First-principles data

Calculations on tetragonal O5Sc2Sr3Te [No. 123] with DFT-r2SCAN yield an E above hull of 14 meV/atom, a cohesive energy per atom of 5.94 eV/atom, a mass per unit volume of 4.88 g/cm3 and a ΔEf with SOC of -3.218 eV/atom.